Task: estimate the DFT-r2SCAN result for Sc3OsCu2 (P-3m1).
Answer: unit-cell volume (Z = 2) 200.9 Å³

Task: estimate the DFT-r2SCAN result for intermetallic Ti15Ga5Sn4 (#63).
Answer: unit-cell volume 1688 Å³ and number of formula units Z 4

Task: estimate the PET-OMat-S (machine-learned potential) result for intermetallic MnCo2Al (#123).
Answer: unit-cell volume 184.4 Å³ and number of atoms in the cell 16

Q: What does DFT-PBEsol give for intermetallic RuIr5 (#65)?
A: The unit-cell volume is 167.0 Å³, the number of atoms in the cell is 12 and the volume per atom is 13.92 Å³.

Task: estimate the PBE+U result for AgNiAsO4 (#63).
Answer: unit-cell volume 344.7 Å³, number of atoms in the cell 28 and volume per atom 12.31 Å³

Q: What does EAM (force field) give for Ti2MoWAg6Al6 (#69)?
A: The unit-cell volume is 1100 Å³, the number of formula units Z is 4 and the volume per atom is 17.19 Å³.

Q: What does SevenNet-l3i5 (machine-learned potential) give for CsVBr3 (P63/mmc) (remark: not the ground state)?
A: The unit-cell volume (Z = 2) is 343.2 Å³ and the volume per atom is 34.32 Å³.

Task: estimate the GFN1-xTB (tight binding) result for 4H-germanium (#194).
Answer: unit-cell volume (8 atoms) 195.0 Å³

Q: What does DFT (LDA) give for LiZrRuP (lithium zirconium ruthenium phosphide) (#216)?
A: The unit-cell volume is 216.4 Å³ and the number of formula units Z is 4.

Task: estimate the DFT-HSE06 result for IrRuNiSi3 (iridium ruthenium nickel silicide) (#6).
Answer: unit-cell volume 150.6 Å³ and number of formula units Z 2

Q: What does BEEF-vdW give for Mn5Si3-type Zr5Si3 (#193)?
A: The unit-cell volume is 308.5 Å³ and the number of formula units Z is 2.

Q: What does DFT-r2SCAN give for intermetallic TiRh36Sn23 (#146)?
A: The unit-cell volume (hexagonal axes) is 3188 Å³ and the number of formula units Z is 3.

Task: estimate the DFT-HSE06 result for TaNbCoSi2 (tantalum niobium cobalt silicide) (#44).
Answer: unit-cell volume 138.0 Å³ and number of formula units Z 2

Q: What does r2SCAN+rVV10 give for CsAlAs2S5 (#5)?
A: The unit-cell volume (18 atoms) is 502.9 Å³.

Task: estimate the DFT-r2SCAN result for NdAu2Al2 (P4/nmm).
Answer: unit-cell volume 201.7 Å³ and number of formula units Z 2

Task: estimate the vdW-DF3-opt2 result for Sr2SiO4 (I4/mmm).
Answer: unit-cell volume (14 atoms) 168.0 Å³